Calculated properties

Compound	Space group	Functional	Result
Na5LiCo2(CO3)2(PO4)2	P1, No. 1	DFT-HSE06	sizes of the largest moments within atomic spheres (Co) 2.63 μB
TlCrH2Cl8	P-1, No. 2	DFT-HSE06	sizes of the largest moments within atomic spheres (Cr) 2.75 μB